DFT (r2SCAN) predicts that Ag₃In (C2/m) has a partial DOS of Ag 4d states at EF per eV and Ag atom of 0.041, a partial DOS of In 5s states at EF per eV and In atom of 0.10 and a partial DOS of In 5p states at EF per eV and In atom of 0.43.
DFT (r2SCAN) gives MgInGa (F4̄3m) a partial DOS of In 5s states at EF per eV and In atom of 0.089, a partial DOS of In 5p states at EF per eV and In atom of 0.13, a partial DOS of Ga 4s states at EF per eV and Ga atom of 0.028 and a partial DOS of Ga 4p states at EF per eV and Ga atom of 0.21.
DFT (r2SCAN) predicts that Rh2Cu2Zn3 (R-3m) has a partial DOS of Rh 4d states at EF per eV and Rh atom of 0.71, a partial DOS of Cu 3d states at EF per eV and Cu atom of 0.13 and a partial DOS of Zn 3d states at EF per eV and Zn atom of 0.015.
r2SCAN+rVV10 gives RuIBr2 (Amm2) a partial DOS of Ru 4d states at EF per eV and Ru atom of 0.69, a partial DOS of I 5p states at EF per eV and I atom of 0.41 and a partial DOS of Br 4p states at EF per eV and Br atom of 0.12.